DFT results

- tetragonal SnAg$_{2}$MgTe$_{4}$ (space group I$\bar{4}$, #82), uniaxial [100] strain of -1.2%: r2SCAN meta-GGA strain energy E$_{s}$ 0.334 meV atom⁻¹, uniaxial stress (+ tensile, − compressive) -0.261 GPa
- orthorhombic AlAuNi$_{2}$ (space group Pmmn, #59): r2SCAN meta-GGA unsigned quadrupole coupling constant (QCC) of Al 1.04 MHz, highest-frequency Al NQR line 0.308 MHz
- TmAl3(BO3)4 (space group R32), electrons: r2SCAN + spin-orbit coupling maximum power factor per unit relaxation time (PF/τ) at 300 K 13 ×10¹⁰ W/(m K² s), maximum power factor per unit relaxation time (PF/τ) at 600 K 17 ×10¹⁰ W/(m K² s), maximum power factor per unit relaxation time (PF/τ) at 900 K 16 ×10¹⁰ W/(m K² s)
- triclinic C$_{15}$H$_{10}$N$_{2}$O (space group P$\bar{1}$, #2): r2SCAN + spin-orbit coupling magnitude of the valence-band spin splitting 0.00 meV, k-linear spin-splitting coefficient of the valence band 0.00 eV Å, spin splitting of the conduction band 0.00 meV, conduction-band spin-splitting coefficient α 0.00 eV Å
- orthorhombic ReTa$_{3}$S$_{6}$Se$_{2}$ (space group Imm2, #44), -3% equibiaxial strain in (010): HISS calculated band gap 0.00 eV
- triclinic Pr$_{2}$SiO$_{4}$CN$_{2}$ (space group P$\bar{1}$, #2), T = 300 K: r2SCAN meta-GGA lattice thermal conductivity (κ$_{l}$) along [100] 2.7 W/mK, κ$_{lat}$ (b axis) 2.7 W/mK, lattice thermal conductivity along the c axis 2.2 W/mK
- tetragonal Fe$_{5}$WHf$_{2}$B$_{2}$ (space group P4/mbm, #127): r2SCAN meta-GGA B 2p orbital occupancy per atom 2.7, E$_{F}$-referenced center of mass of the occupied B 2p partial DOS -4.20 eV
- U2(PO4)3 (space group Cc): r2SCAN+U formation energy -2.96 eV per atom